Computed values

With r²SCAN, we obtain for Ga2MoW2 (No. 127) a cell volume (Z = 2) of 151.5 Å³.